the Re(0001)/Al-terminated Ti2AlC(0001) interface was studied in r2SCAN+rVV10, where its spacing equals 2.17 Å.
CdZn2(PO4)2 [P-1] was studied in r2SCAN meta-GGA, where its electron density of states mass equals 0.44 m_e, its effective density of conduction states at 300 K equals 7.4e+18 per cm³, its distance to the next conduction band equals 3.09 eV, its hole mass equals 1.8 m_e, its hole density of states mass equals 3.0 m_e and its effective density of valence states at 300 K equals 1.3e+20 per cm³.
CuZnGaSe3 [Cm] was studied in r2SCAN + spin-orbit coupling (remark: The undoped crystal's own electrons and holes change the coefficient by 10 μV/K or more up to 10¹⁸ per cm³ at 600 K and up to 10¹⁹ at 900 K, and the second set's often at heavier doping and lower temperature too. Those values, of which some even have their sign reversed, hang on the gap, and on giving electrons and holes the same relaxation time. r2SCAN usually makes a gap too narrow. HSE06 gives these bands a gap of 1.17 eV), where its undoped conductivity over relaxation time (third, 300 K) equals 0.00042 ×10¹⁸ per Ω m s, its undoped conductivity over relaxation time (third, 600 K) equals 0.065 ×10¹⁸ per Ω m s and its undoped conductivity over relaxation time (third, 900 K) equals 0.40 ×10¹⁸ per Ω m s.
A (110) slab of MgRhNiIn [F-43m] (6.6 Å film) was studied in r2SCAN meta-GGA, where its work function equals 4.3 eV.
Within r2SCAN+rVV10, K3In2P3 [Cmcm] is found to have a volume of 29 Å³ per atom.
A (111) slab of MgCoGe2 [Cmcm] (no spin) was studied in r2SCAN meta-GGA, where its surface energy equals 1.1 J/m².
Within r2SCAN+U, double perovskite Ba2NiMoO6 is found to have a shear modulus of 76.7 GPa, a Young's modulus of 195 GPa, a Poisson ratio of 0.27, a density of 6.64 g/cm³, a hydrostatic bulk modulus of 144 GPa and a universal anisotropy index of 0.25.
Within DFT-LDA, Ca6As3P [Cm] (on the lattice of Sr6As3P) is found to have a hole mass (harmonic mean over directions) of 0.293 m_e.
V3W3Al [P-1] was studied in r2SCAN meta-GGA, where its states at the Fermi level equals 0.84 per eV per atom.
Within r2SCAN meta-GGA, Mg6GaSn [P4/mmm] is found to have a bulk modulus of 47 GPa.
double perovskite Ca2MgIrO6 was studied in r2SCAN meta-GGA, where its electrons per atom (filled shells, Ir 5d) equals 6.0, its band centre from the valence band top (filled shells, Ir 5d) equals -5.28 eV, its electrons per atom (filled shells, O 2p) equals 5.1 and its band centre from the valence band top (filled shells, O 2p) equals -2.95 eV.
AgGaSeS [I212121] was studied in r2SCAN meta-GGA, where its static permittivity equals 10.